{"formula": "Mg2Co2Pb", "sg": "P4/mbm", "xc": "PBEsol+SOC", "remark": "another spin order may be lower", "total magnetic moment [μB per formula unit]": 1.07}
{"formula": "BaAl₂Se₄", "sg": "No. 66", "xc": "r²SCAN", "total spin moment per formula unit [μB]": 0.00}